Calculated properties

At the r2SCAN+SOC level, MgCo4As2 (P42/mnm, no. 136) shows an orbital moment μ_L of Co for spins parallel to the c axis of 0.067 Bohr magnetons and a Co orbital moment for magnetization along the a axis of 0.056 Bohr magnetons.